According to r²SCAN, HfZrRhPd (F-43m) has a volume-normalized absorption cross section of a small nanosphere in water (400–700 nm) of 26 μm²/μm³ and a volume-normalized absorption cross section of a small nanosphere in water (700–1350 nm) of 4.3 μm²/μm³. At the GGA-PBEsol level, the (001) surface of PuB12 (Fm-3m) (3.7 Å film) shows a vacuum work function of 5.8 eV. At the r²SCAN level, the (10-11) surface of SrSbAsO6 (No. 149) (terminated by 2 O, with Sb beneath and, on the other side, O-terminated, with O and As beneath) shows an avg. surface energy γs of 0.86 J/m², a height of occupied surface states above the valence-band maximum (VBM) of 0.89 eV and an average of the principal surface stresses (mean of both faces, tension positive) of 1.0 N/m. At the GGA-PBEsol level, LuTaO4 (No. 13) (+2.4% axial strain along [010] at fixed cross-section) shows a lowest zone-center optical phonon frequency (negative if imaginary) of 75.62 cm-1. According to r²SCAN, Y6MgIn5 (No. 65) has a Vzz(Mg) of 0.05 ×10²¹ V/m², a Mg quadrupolar asymmetry parameter ηQ of 0.71, an absolute value of the nuclear quadrupole coupling constant of magnesium of 0.240 MHz and a highest-frequency Mg NQR line of 0.067 MHz. According to r²SCAN, CaAg2Ga3 (No. 191) has a bulk resistivity times mean free path along the axis where the product is largest of 14.1 ×10⁻¹⁶ Ω m². At the r2SCAN with HSE06 band edges level, oxygen-site chlorine in H-type La2Si2O7 (2i site at (0.06, 0.98, 0.15), under the growth conditions most favorable for the defect) shows an energy of formation for net charge +1 with the electron chemical potential at the VBM of -2.36 eV and an energy of formation for net charge -1 with the electron chemical potential at the VBM of 7.01 eV. At the HSE level, Ba2HoGaSe5 (No. 62) shows a V/N of 29 Å3/atom. According to r2SCAN+U, LiVSiO4 (No. 62) has a theoretical bandgap energy of 1.4 eV. At the rVV10 level, 2H-SnS2 ((10-10) in-plane biaxial strain of +1.6%) shows a strain energy of 2.833 meV per atom and a mean biaxial stress (tension positive) of 1.157 GPa. According to SevenNet-l3i5 (machine-learned potential), ordered Ag2Te0.5Se2.5 (No. 87) has a lowest zone-center optical phonon frequency (negative if imaginary) of 37.11 cm-1. According to r²SCAN, Fr2NaTl3Cl6 (No. 38) (remark: without LO-TO splitting) has an ω_max(Γ) of 209 cm-1. At the r2SCAN+rVV10 level, Cu4ZrTe4 (No. 121) (remark: without LO-TO splitting) shows an ω_max(Γ) of 254 cm-1. At the r²SCAN level, Mg2GaAl9 (P4/mmm) shows a bulk resistivity times mean free path along the axis where the product is largest of 8.89 ×10⁻¹⁶ Ω m². According to HSE, the complex formed by arsenic-site tellurium and gallium-site indium in zinc-blende GaAs has a magnetic moment (q = +1) of 0 μ_B. At the HSE level, a nitrogen antisite on the zinc site in Zn4P6ON12 (No. 217) shows an ε(2+/+) − Ev of 0.59 eV, an Ec − ε(2+/+) of 4.04 eV, an ε(+/0) − Ev of 1.28 eV, an Ec − ε(+/0) of 3.35 eV, an ε(0/−) − Ev of 2.04 eV and an Ec − ε(0/−) of 2.60 eV. At the HSE level, the (10-13) surface of CdI2-type VI2 (I-terminated, with I, V and I beneath, from the bulk band edges) shows an E_vac − E_CBM of 3.0 eV. At the r²SCAN level, the (100) surface of Mn4FeGa5 (No. 123) shows a surface energy σ of 1.6 J/m². According to HSE, (NH4)2TeBr6 (Fm-3m) has a theoretical bandgap energy of 2.3 eV. At the r²SCAN level, AgIn2Ga (No. 123) shows a shear modulus μ of 13.4 GPa, an elastic modulus (E) of 37.4 GPa, a Poisson's ratio (μ) of 0.39, a volumetric mass density of 7.98 g/cm3, an inverse volume compressibility of 57.8 GPa and a universal anisotropic index of 0.53. At the r²SCAN level, YAu2In (No. 194) shows an average DOS within approximately ±0.2 eV of the Fermi level of 0.456 states/eV per atom. At the r²SCAN level, BaZnIn3 (No. 119) shows a DOS at the Fermi level of 0.35 per eV per atom. According to r2SCAN+rVV10, K6InS4 (P63mc) has an unscreened plasma frequency of 1.13 eV, a root-mean-square Fermi velocity of 3.54 ×10⁵ m/s, a figure of merit ρ0λ of 137 ×10⁻¹⁶ Ω m², a lowest free-carrier plasma energy of 0.91 eV, a max. plasma freq. of 1.47 eV and a product of bulk resistivity and mean free path (ρ0λ) along the optimal axis of 79.2 ×10⁻¹⁶ Ω m². According to r2SCAN+rVV10 with HSE06 band edges, InP(100)/NdScO3(101), coincidence cell 2 (remark: 4f levels left out) has a barrier height for holes going from InP to NdScO3 of 2.62 eV and a barrier height for electrons going from NdScO3 to InP of -2.12 eV. At the HSE level, FrYSe2 (No. 166) shows a theoretical Eg (direct) of 3.00 eV, a theoretical electronic band gap Eg with SOC included of 2.46 eV and a theoretical spin-orbit-corrected direct band-gap energy of 2.84 eV. At the r2SCAN+U level, ScWO4 (Cmmm) shows a Curie-Weiss temperature θCW of 53 K. At the r²SCAN level, Zr3IrAl3Si2 (No. 189) shows an occupation n_3p per Si atom of 3.0 and a band center ε_3p − EF of occupied Si states of -3.78 eV. According to r2SCAN+rVV10 with HSE06 band edges, F-43m CdSe(110) on Cmc21 K2Se3(100) has a barrier height for holes going from CdSe to K2Se3 of 0.10 eV and a barrier height for electrons going from K2Se3 to CdSe of 0.01 eV. At the HSE06 + spin-orbit coupling level, electrons in HgVO3 (P-1) shows a S at carrier concentration 1e+18 cm⁻³ and T = 300 K of -608 uV/K, a S at carrier concentration 1e+19 cm⁻³ and T = 300 K of -411 uV/K, a S at carrier concentration 1e+20 cm⁻³ and T = 300 K of -222 uV/K and a S at carrier concentration 1e+21 cm⁻³ and T = 300 K of -78 uV/K. According to r²SCAN, Ti6C4P (No. 63) has an orbital-resolved DOS at EF for Ti 3d (eV⁻¹ per Ti atom) of 0.34, an orbital-resolved DOS at EF for C 2p (eV⁻¹ per C atom) of 0.035 and an orbital-resolved DOS at EF for P 3p (eV⁻¹ per P atom) of 0.024. According to r2SCAN+rVV10, Cs3Ag2PbCl9 (No. 164) has an average partial charge on cesium by Bader partitioning of 0.88 e, an average partial charge on silver by Bader partitioning of 0.79 e, an average partial charge on lead by Bader partitioning of 1.43 e and an average partial charge on chlorine by Bader partitioning of -0.63 e. At the r2SCAN+rVV10 shifted to the HSE06 gap level, NaMg2(SO3)2(OH)·H2O (No. 2) shows a long-wavelength refractive index of 1.61, an electronic contribution to the dielectric constant of 2.60, a real part of the complex refractive index at 589 nm of 1.63, an optical birefringence (λ → ∞) of 0.086, a Δn(589 nm) of 0.091 and an Abbe number of 59.